Simulation summary

According to PBE+D3(BJ), VSnTe4 (P2/m) has a conventional cell volume (Z = 1) of 165.3 Å³.

At the DFT-HSE06 level, W$_5$Ta$_2$Al (Pm) shows a conventional cell volume (Z = 1) of 129.6 Å³.